With HISS, we obtain for ordered MoS1.25Se0.75 (P3m1, #156) a theoretical smallest valence-to-conduction band gap at the same k-point of 0.602 eV.

With hybrid DFT (HSE06), we obtain for Pb5ZnS6 (P-3m1) (on the lattice of Pb5CdS6) a theoretical smallest valence-to-conduction band gap at the same k-point of 0.947 eV.

Calculations on Mg4Ge3Se5Te2 (R3m, #160) with DFT (r2SCAN) yield a theoretical smallest valence-to-conduction band gap at the same k-point of 1.180 eV.

As measured, unstrained ZnO (zinc blende, F-43m) has a band gap of 3.27 eV. With r2SCAN0, we obtain for ZnO (F-43m) (+1.6% biaxial strain in the (110) plane, other dimensions held) a theoretical smallest valence-to-conduction band gap at the same k-point of 3.274 eV.

With PBEsol0, we obtain for CsNaHgS2 (I-4m2, #119) a theoretical smallest valence-to-conduction band gap at the same k-point of 2.444 eV.

Calculations on HfAuIn (F-43m, #216) (-1% biaxial strain in the (001) plane) with MS0 yield a theoretical smallest valence-to-conduction band gap at the same k-point of 0.950 eV.

Calculations on LiHfRhGe (F-43m, #216) with DD-RSH-CAM yield a theoretical smallest valence-to-conduction band gap at the same k-point of 2.467 eV.

With PBEsol+SOC, we obtain for InGa4AlN6 (P3m1, #156) a theoretical smallest valence-to-conduction band gap at the same k-point of 1.031 eV.